Calculated properties

compound & space group & method & remark & result \\
\hline
C9H13N4NdO9 & P-1 & r2SCAN+rVV10 & 4f levels left out & ΔE_hull 156 meV/atom; density ρ 2.42 g/cm3 \\
K2OsBr4Cl2 & C2/m & r2SCAN+rVV10 & - & ΔE_hull 0.0 meV/atom; cohesive energy per atom 3.31 eV atom⁻¹; density ρ 4.32 g/cm3; heat of formation with spin-orbit effects included -1.203 eV atom⁻¹ \\